According to GGA-PBEsol, rhombohedral In7P2As5 [R3m, rhombohedral] has a unit cell volume (hexagonal axes) of 1149 Å³, a number of formula units Z of 3 and a volume per atom of 27.37 Å³.
At the r²SCAN level, La2CCl [R-3m] shows a unit cell volume (hexagonal axes, 12 atoms) of 284.2 Å³.